Calculations on Pd4In3Al (P4/mmm) with r2SCAN yield a shear elastic modulus of 41.8 GPa, a modulus of elasticity of 114 GPa, a Poisson's ratio (μ) of 0.36, a mass density of 9.94 g/cc, a bulk modulus −V(∂P/∂V) of 140 GPa and a universal anisotropy of 1.1.